With r²SCAN, we obtain for LaPd3Al2 (P6/mmm) a unit cell volume (Z = 1) of 109.7 Å³. With r²SCAN+rVV10, we obtain for Li3BiBr6 (C2) a cell volume V (20 atoms) of 523.6 Å³ and a volume per atom of 26.18 Å³. With HSE, we obtain for SrYZn2Ga2 (P-3m1) a unit-cell volume (6 atoms) of 136.9 Å³ and a volume per atom of 22.82 Å³. With LAK, we obtain for B2Te5 (I4/m) a cell volume V (Z = 2) of 416.4 Å³. Calculations on La2AlSi (P21/m) with GGA-PBEsol yield a cell volume V of 211.2 Å³ and a number of formula units Z of 2. With MACE-MPA-0 (machine-learned potential), we obtain for Mn4Co8SnPb3 (Pm-3m) a cell volume (Z = 1) of 227.6 Å³. With HISS, we obtain for Sc3Ir2Ga (P4/mmm) a unit cell volume of 102.4 Å³ and a number of formula units Z of 1. Calculations on Hf5TiMo2Ga4 (Cm) with SevenNet-0 (machine-learned potential) yield a unit-cell volume (24 atoms) of 432.5 Å³.